VAl (P2₁/m) / DFT (r2SCAN) (remark: The state that began with all its spins parallel has lost its moments, and lies 128 meV per spin above this order in r2SCAN, which is far less than parallel spins do in the model. So its spins don't follow the model, and none of these values can be relied on; may be wrong, to judge by measurements) / Neel temperature: 2170 K / mean field temperature: 2800 K / Curie Weiss temperature: -1890 K / magnon bandwidth: 817 meV / fastest magnon speed: 230 km/s
sillenite Bi₁₂GeO₂₀(100) on orthorhombic Si₂N₂O(110) / r²SCAN+rVV10 with HSE06 band edges / valence offset (film less substrate): 0.0362 eV / conduction offset (film less substrate): -3.24 eV
CaBe₂P₂ (P-3m1) / DFT (r2SCAN) / vibrational free energy (50 K): 60 meV/atom / vibrational free energy (100 K): 59 meV/atom / vibrational free energy (200 K): 51 meV/atom / vibrational free energy (298 K): 36 meV/atom / vibrational free energy (600 K): -50 meV/atom / vibrational free energy (1000 K): -220 meV/atom
6H-Ba₃HoRu₂O₉ / hybrid DFT (HSE06) (remark: 4f levels left out) / computed band gap: 1.60 eV